Calculated properties

At the r2SCAN level, the (110) facet of PtFe4W (F-43m, No. 216) (top layer half a layer of Fe, then WFe2Pt) shows a perpendicular relaxation of the outermost iron atoms away from the slab's central plane of -0.06 Å.

At the r2SCAN level, the (001) surface of SrMg11Ag (C2/m) (ending in half a plane of SrMg2 over 2 Mg) shows a perpendicular relaxation of the outermost strontium atoms away from the slab's central plane of -0.15 Å and a perpendicular relaxation of the outermost magnesium atoms away from the slab's central plane of -0.06 Å.

At the r2SCAN level, the (10-10) surface of MnRhAs (P-62m) (ending in Mn over As) shows a perpendicular relaxation of the outermost manganese atoms away from the slab's central plane of -0.21 Å.

According to r2SCAN+rVV10, the (114) facet of ordered Cd0.25Zn0.75Se (P-4m2, No. 115) (top layer CdZn3Se4, then CdZn3Se4) has a perpendicular relaxation of the outermost zinc atoms away from the slab's central plane of -0.51 Å and a perpendicular relaxation of the outermost cadmium atoms away from the slab's central plane of -0.41 Å.

According to r2SCAN+rVV10, the (010) facet of Bi2Au2Ca3 (Cmmm, No. 65) (top layer half a layer of Ca, then Bi) has a perpendicular relaxation of the outermost calcium atoms away from the slab's central plane of -0.56 Å.

According to r2SCAN, the (101) facet of Mn2As (P4/nmm, No. 129) (top layer Mn, then Mn and As) has a perpendicular relaxation of the outermost manganese atoms away from the slab's central plane of -0.59 Å.

At the r2SCAN level, the (11-20) facet of bromellite (BeO) (top layer BeO, then BeO) shows a perpendicular relaxation of the outermost beryllium atoms away from the slab's central plane of -0.21 Å and a perpendicular relaxation of the outermost oxygen atoms away from the slab's central plane of -0.03 Å.

According to r2SCAN, the (001) facet of In2Pt8As (P4/mmm, No. 123) (top layer half a layer of As, then 2 Pt) has a perpendicular relaxation of the outermost arsenic atoms away from the slab's central plane of -0.28 Å.

At the r2SCAN level, the (001) facet of NdNaO2 (I4_1/amd, No. 141) (top layer O, then NaNd) shows a perpendicular relaxation of the outermost oxygen atoms away from the slab's central plane of -0.24 Å.

According to r2SCAN, the (131) facet of AgCa5O6 (C2/m, No. 12) (top layer AgCa5O6, then AgCa5O6) has a perpendicular relaxation of the outermost calcium atoms away from the slab's central plane of 0.00 Å, a perpendicular relaxation of the outermost oxygen atoms away from the slab's central plane of 0.00 Å and a perpendicular relaxation of the outermost silver atoms away from the slab's central plane of 0.02 Å.

According to r2SCAN, the (101) facet of SnSrBa (Pnma, No. 62) (top layer BaSn, then Ba) has a perpendicular relaxation of the outermost barium atoms away from the slab's central plane of 0.16 Å and a perpendicular relaxation of the outermost tin atoms away from the slab's central plane of -0.30 Å.